| Compound | Space group | Method | Result |
|---|---|---|---|
| gallium aluminum phosphide Ga2AlP3 | I-4m2 | PET-MAD-S 1.6 (machine-learned potential) | unit cell volume 244.0 Å³; number of atoms in the cell 12 |
| cesium silver arsenide Cs2AgAs | Cmcm | r2SCAN+D4 | unit cell volume (Z = 4) 582.6 Å³; volume per atom 36.41 Å³ |
| TaNbMo2Co10Al2 | Imm2 | hybrid DFT (HSE06) | unit cell volume 376.7 Å³; number of atoms in the cell 32; volume per atom 11.77 Å³ |
| platinum titanium silicide Pt2Ti3Si4 | P3m1 | mBEEF | unit cell volume (Z = 1) 146.8 Å³ |
| hafnium indium nitride Hf6In2N | P-3m1 | DFT (r2SCAN) | unit cell volume (Z = 1) 174.7 Å³; volume per atom 19.41 Å³ |
| CaYPS | R3m | HISS | unit cell volume (hexagonal axes) 279.1 Å³; number of formula units Z 3 |
| CsKPt2O4 | Amm2 | DFT (r2SCAN) | unit cell volume 364.5 Å³; number of atoms in the cell 16 |
| thulium ruthenium silicide TmRu3Si2 | P6/mmm | DFT (r2SCAN) | unit cell volume 94.56 Å³; number of formula units Z 1 |
| niobium titanium tungsten silicide NbTiWSi6 | P2 | PET-OMAD-S (machine-learned potential) | unit cell volume (Z = 1) 124.1 Å³ |
| tantalum cadmium chloride Ta2CdCl6 | C2/m | r2SCAN+D3(BJ) | unit cell volume (18 atoms) 417.2 Å³ |
| calcium bismuth oxide Ca4Bi2O | I4/mmm | PET-MAD-S 1.6 (machine-learned potential) | unit cell volume (14 atoms) 368.6 Å³ |
| thallium cobalt manganese oxide TlCoMn3O8 | Cm | r2SCAN+rVV10 | unit cell volume (Z = 2) 268.3 Å³; volume per atom 10.32 Å³ |
| Ga15ReN16 | I-43m | r2SCANh | unit cell volume 732.2 Å³; number of formula units Z 2; volume per atom 11.44 Å³ |
| magnesium cadmium hafnium oxide Mg3CdHfO6 | R3m | DFT (PBEsol) | unit cell volume (hexagonal axes) 432.7 Å³; number of atoms in the cell 33 |
| Hf8Co intermetallic | I4/mmm | DFT (r2SCAN) | unit cell volume 368.1 Å³; number of formula units Z 2 |
| delta-AuSn | - | DFT (PBE) | unit cell volume 95.50 Å³; number of atoms in the cell 4; volume per atom 23.88 Å³ |
| Li2FeCrO4 | C2/m | hybrid DFT (HSE06) | unit cell volume 141.9 Å³; number of formula units Z 2; volume per atom 8.870 Å³ |
| CdI2-type CoBr2 | - | vdW-DF2 | unit cell volume (Z = 1) 81.36 Å³; volume per atom 27.12 Å³ |
| wurtzite GaAs | P6_3mc | WC | unit cell volume 92.03 Å³; number of formula units Z 2 |
| Na2BeGeO4 | I-4 | DFT (r2SCAN) | unit cell volume (Z = 2) 177.9 Å³ |
| Sc3SnO2 | P63/mmc | DFT-LDA | unit cell volume (Z = 2) 167.6 Å³ |
| CsCl-type TiRu | - | MS2 | unit cell volume 28.75 Å³; number of atoms in the cell 2 |
| Ti3MnFe2 intermetallic | P4/mmm | PET-OMat-S (machine-learned potential) | unit cell volume (6 atoms) 77.93 Å³ |
| magnesium bismuth fluoride MgBi2F12 | P-1 | r2SCAN+D3(BJ) | unit cell volume 202.6 Å³; number of atoms in the cell 15; volume per atom 13.51 Å³ |
| Zn2SiO4 phase II | - | r2SCAN+rVV10 | unit cell volume 314.2 Å³; number of atoms in the cell 28 |
| Sc4Mg3Ag3 intermetallic | Pmm2 | DFT (r2SCAN) | unit cell volume 422.6 Å³; number of formula units Z 2 |
| brucite Mg(OH)2 | - | B3LYP | unit cell volume 43.05 Å³; number of formula units Z 1 |
| FeCo2Pd5 intermetallic | Cmmm | SevenNet-0 (machine-learned potential) | unit cell volume 226.6 Å³; number of formula units Z 2 |
| Hf3Sn3N8 | R-3m | DFT (PBE) | unit cell volume (hexagonal axes) 570.4 Å³; number of atoms in the cell 42; volume per atom 13.58 Å³ |
| Na3AgS2 | Ibam | DFT (r2SCAN) | unit cell volume 553.0 Å³; number of atoms in the cell 24; volume per atom 23.04 Å³ |
| platinum gold hydride PtAu4H | R-3m | r2SCAN+D4 | unit cell volume (hexagonal axes, Z = 6) 540.7 Å³; volume per atom 15.02 Å³ |
| indium gallium sulfide In3GaS4 | P3m1 | r2SCAN+D4 | unit cell volume 202.2 Å³; number of formula units Z 1 |